Calculated properties

Ta5Nb2Ni6 [R-3m] was studied in r²SCAN, where its colour parameter L* equals 79, its a* coordinate in CIELAB color space equals 3, its CIELAB b* equals -1 and its chroma (C*ab) equals 3.
Within r²SCAN, tetragonal SnSi₃C₂Ge₂ [P-4m2, No. 115] is found to have a density of electronic states g(E) within roughly 0.2 eV on either side of the Fermi level of 0.161 states/eV per atom.
monoclinic BaSr(O₂)₂ [C2/m, No. 12] was studied in HSE06, where its theoretical Eg (direct) equals 4.70 eV and its bandgap calculated with spin–orbit coupling (SOC) equals 4.70 eV.
Within r²SCAN, tetragonal SrCu₂BSe₄ [I-42m, No. 121] is found to have a principal component of the electric field gradient at the strontium site of 0.99 ×10²¹ V/m², an electric field gradient asymmetry η at the strontium nucleus of 0.00, a magnitude of e²qQ/h at the Sr site of 7.28 MHz, a highest Sr NQR frequency of 1.21 MHz, a principal component of the electric field gradient at the copper site of 1.14 ×10²¹ V/m² and an electric field gradient asymmetry η at the copper nucleus of 0.00.
Within r²SCAN, rhombohedral GaAlO₃ [R32, No. 155] is found to have a Fröhlich α (electrons) of 1.47, an e⁻ polaron binding energy of 135 meV, an electron polaron effective mass of 0.45 m0 and a mean LO phonon frequency ωLO of 90 meV.
Within r²SCAN, rhombohedral Ni₃Rh₃S₈ [R-3m, No. 166] is found to have an occupation n_3d per Ni atom of 8.6, a barycentre of the filled part of the Ni 3d band referenced to the Fermi energy of -2.31 eV, an occupation n_4d per Rh atom of 7.8, a barycentre of the filled part of the Rh 4d band referenced to the Fermi energy of -3.06 eV, an occupation n_3p per S atom of 4.5 and a barycentre of the filled part of the S 3p band referenced to the Fermi energy of -4.29 eV.
Within r2SCAN + spin-orbit coupling, holes in monoclinic Hg₃TeS₂ [Cc, No. 9] (remark: The undoped crystal's own electrons and holes change the coefficient by 10 μV/K or more up to 10¹⁹ per cm³ at 300 K, up to 10²⁰ at 600 K and up to 10²⁰ at 900 K, and the second set's often at heavier doping and lower temperature too. Those values, of which some even have their sign reversed, hang on the gap, and on giving electrons and holes the same relaxation time. r2SCAN usually makes a gap too narrow) is found to have a (S²σ/τ)_max at T = 300 K of 7.7 ×10¹⁰ W/(m K² s), a (S²σ/τ)_max at T = 600 K of 23 ×10¹⁰ W/(m K² s) and a (S²σ/τ)_max at T = 900 K of 37 ×10¹⁰ W/(m K² s).
Nb3Mo4Cu [I4/mmm] was studied in HSE06 (remark: without LO-TO splitting), where its highest Γ-point phonon frequency equals 257 cm⁻¹.
Within N12, hexagonal ZnV₄GaC₂ [P-6m2, No. 187] is found to have a mean atomic volume of 11.6 Å3/atom.
Within r2SCAN and r2SCAN+rVV10, tetragonal MgIn₂Te₄ [P-42m, No. 111] (remark: signs depend on the cell's orientation) is found to have an ionic Pockels coefficient r41 of -0.68 pm/V and an ionic Pockels coefficient r63 of 0.01 pm/V.
Within r²SCAN, tetragonal La₃Mg₂Zn [P4/mmm, No. 123] is found to have an occupation n_5d per La atom of 2.7, a barycentre of the filled part of the La 5d band referenced to the Fermi energy of -1.20 eV, an occupation n_4f per La atom of 0.1, a barycentre of the filled part of the La 4f band referenced to the Fermi energy of -0.73 eV, an occupation n_3d per Zn atom of 9.9 and a barycentre of the filled part of the Zn 3d band referenced to the Fermi energy of -7.12 eV.
Within r²SCAN, tetragonal MgRh₂Si₂ [I4/mmm, No. 139] is found to have a rhodium 4d density of states at the Fermi energy per eV per rhodium atom of 0.36 and a silicon 3p density of states at the Fermi energy per eV per silicon atom of 0.28.
orthorhombic Gd₂Ir₂Be [Immm, No. 71] was studied in r²SCAN, where its colour parameter L* equals 74, its a* coordinate in CIELAB color space equals -2, its CIELAB b* equals 0.00 and its chroma (C*ab) equals 2.
cubic perovskite AgZnF₃ (on the lattice of KZnF3) was studied in HSE06+BSE, where its binding energy of the lowest zero-momentum exciton equals 1.701 eV and its refractive index at 589 nm including excitonic effects equals 1.652.
Within HSE06, Mn3IrRhSe8 [Cm] (at 1 GPa) (remark: not the ground state) is found to have a magnetic moment per atom of 0.85 μB per atom.
Fm-3m Ar(111) on P63/mmc BN(0001) was studied in r2SCAN+rVV10, where its W_sep equals 0.158 J/m², its minimum interfacial distance equals 3.44 Å and its interface dipole (ID) equals -0.0122 eV.